Computed values

Compound & Space group & Case & Functional & Result \\
\hline
PdNb2O6 & C2/c & at 300 K & DFT (r2SCAN) & lattice thermal conductivity (a) 4.3 W/(m K); lattice thermal conductivity (b) 4.6 W/(m K); lattice thermal conductivity (c) 8.7 W/(m K) \\
gadolinium sesquichloride & No. 12 & at 600 K & r²SCAN+rVV10 & lattice thermal conductivity 1.7 W/(m K); isotopically pure lattice thermal conductivity 1.7 W/(m K); lattice thermal conductivity in 100 nm grains 1.3 W/(m K); lattice thermal diffusivity 1.1 mm²/s; isochoric heat capacity 1.54 MJ/(m³ K); heat capacity weighted anharmonic linewidth percent of frequency 3.1 \\
ZnBeTe2 & No. 8 & at 600 K & r²SCAN+rVV10 & lattice thermal conductivity 7.1 W/(m K); isotopically pure lattice thermal conductivity 7.3 W/(m K); lattice thermal conductivity in 100 nm grains 3.9 W/(m K); lattice thermal diffusivity 4.4 mm²/s; isochoric heat capacity 1.60 MJ/(m³ K); heat capacity weighted anharmonic linewidth percent of frequency 1.7 \\
bulk Janus 2H-molybdenum sulfide selenide & - & at 300 K & r²SCAN+rVV10 & lattice thermal conductivity (a) 68 W/(m K); lattice thermal conductivity (b) 68 W/(m K); lattice thermal conductivity (c) 3.4 W/(m K) \\
Na3RhCl6 & P-31c & at 300 K & DFT (r2SCAN) & lattice thermal conductivity (a) 0.89 W/(m K); lattice thermal conductivity (b) 0.89 W/(m K); lattice thermal conductivity (c) 1.1 W/(m K) \\
CuZrTiO5 & No. 19 & at 300 K & DFT (r2SCAN) & lattice thermal conductivity (a) 4.0 W/(m K); lattice thermal conductivity (b) 3.9 W/(m K); lattice thermal conductivity (c) 2.6 W/(m K) \\
SrCuAs & No. 194 & at 600 K & DFT (r2SCAN) & lattice thermal conductivity 2.6 W/(m K); isotopically pure lattice thermal conductivity 2.6 W/(m K); lattice thermal conductivity in 100 nm grains 2.1 W/(m K); lattice thermal diffusivity 1.4 mm²/s; isochoric heat capacity 1.84 MJ/(m³ K); heat capacity weighted anharmonic linewidth percent of frequency 3.3 \\
Rb2NaRhCl6 & P-3m1 & at 300 K & r²SCAN+rVV10 & lattice thermal conductivity 0.79 W/(m K); isotopically pure lattice thermal conductivity 0.80 W/(m K); lattice thermal conductivity in 100 nm grains 0.69 W/(m K); lattice thermal diffusivity 0.55 mm²/s; isochoric heat capacity 1.45 MJ/(m³ K); heat capacity weighted anharmonic linewidth percent of frequency 5.7 \\